According to r²SCAN+rVV10, PtLa4Se3 (space group Cmmm, #65) has a conventional cell volume (Z = 2) of 452.0 Å³ and a volume per atom of 28.25 Å³.
According to DFT (r2SCAN), La4SrSb4Te (space group I4/mmm, #139) has a cell volume V of 715.2 Å³ and a number of formula units Z of 2.